| Compound | Symmetry | Theory | Visible light transmittance of a 10 nm metal film (DMFT) [%] | PM-phase bandgap Eg in the DMFT calculation of optical spectra [eV] | Optical spectral weight ratio SW_DMFT/SW_band (0.5 eV cutoff) [%] | α(5000 nm) from DMFT [per μm] | DMFT reflectance at 5000 nm [%] | Flat-surface solar absorptivity calculated by DMFT [%] |
|---|---|---|---|---|---|---|---|---|
| MnAlSn | P4/nmm | r²SCAN+DMFT at 600 K with a fixed double counting | 21 | 0.0 | 105 | 15.5 | 72 | 48.4 |